| formula | symmetry | system | functional | result | experimental value |
|---|---|---|---|---|---|
| TaZrC2 | P4/mmm | periodic 1/1 multilayer | PBEsol | near-Fermi-level density of states (DOS, window half-width ≈ 0.4 eV) 0.279 states/eV per atom; intraband plasma frequency ωp (isotropic average) 6.336 eV; ab-plane unscreened plasma frequency 6.242 eV; c-axis unscreened plasma energy 6.520 eV; ρ0λ averaged over transport directions 9.916 10⁻¹⁶ Ω m²; basal-plane resistivity scaling figure of merit (ρ0λ) 10.17 10⁻¹⁶ Ω m² | - |
| HfScB4 | P6/mmm | - | r²SCAN | volumetric mass density 7.41 g/cc; cohesive energy (E_coh) 6.86 eV per atom; density of states at the Fermi level 0.21 per eV per atom | - |
| CuHg4 | Im-3m | - | anisotropic Eliashberg theory in PBEsol | Tc (aniso. Eliashberg) 2.6 K | - |
| MoW3Se2Te6 | Pm | - | r²SCAN | near-Fermi-level density of states (DOS, window half-width ≈ 0.4 eV) 0.244 states/eV per atom | - |
| PdCoSb4 | P2/m | - | r²SCAN | volumetric mass density 8.21 g/cc; energy relative to competing phases 8 meV/atom; cohesive energy (E_coh) 3.40 eV per atom; density of states at the Fermi level 0.25 per eV per atom | - |
| rocksalt LiCl | - | - | PBEsol | K0 35 GPa | bulk modulus 31.68 GPa (rock salt, 295 K, adiabatic, ultrasonic pulse) |
| RbICl | P42/m | - | PBE | calculated VBM–CBM gap 2.36 eV | - |
| CsNO2 | Cmcm | (101) surface | r2SCAN+rVV10 | surface energy 0.24 J/m2 | - |
| NiAg | I41/amd | - | PBE | magnetic moment 0.11 Bohr magnetons per atom | - |
| NbHf2CN2 | P-3m1 | - | PET-OMat-S (machine-learned potential) | wavenumber of the lowest-lying optical phonon at the Brillouin zone centre (negative if imaginary) 106.0 1/cm | - |
| ZnO | F-43m | -1.5% uniaxial strain along [111] | PBEsol on HSE06 bands+SOC | electron mobility averaged over all directions at 300 K 305.3 cm² V⁻¹ s⁻¹; μe along the stress axis at 300 K 292.9 cm² V⁻¹ s⁻¹; mean electron mobility transverse to the applied stress at 300 K 311.4 cm² V⁻¹ s⁻¹ | unstrained ZnO (adamantine, P63mc): electron mobility 200 cm²/(V s) (300 K, Hall mobility) |
| rhombohedral Al4C3 | - | -0.5% (0001) biaxial strain | PBEsol | total (electronic + ionic) dielectric constant 17.0 | - |
| AlY5Ge2 | Cmcm | - | r²SCAN | formation energy -0.74 eV per atom | - |
| NdCsO2 | P63/mmc | - | r²SCAN | formation energy -2.77 eV per atom | - |
| NaCdAs | Pca21 | - | HSE06 | calculated Eg (direct) 0.86 eV | - |
| Na5Sb2H | Amm2 | - | PBEsol | volumetric mass density 2.63 g/cc | - |